α-quartz GeO2(0001) surface (P3_221), 5.8 Å thick film / PBE / calculated energy gap 2.04 eV; vs observed: bulk GeO2 (hexagonal, quartz type, P3121): band gap 6.6 eV
monoclinic BBe2F7 (C2) / evGW0 / calculated energy gap 14.48 eV
orthorhombic CdHgMgO3 (Cmc2_1) / PBEsol / calculated energy gap 0.00 eV
orthorhombic Al8As7Sb (Pmm2) / MS2 / calculated energy gap 1.33 eV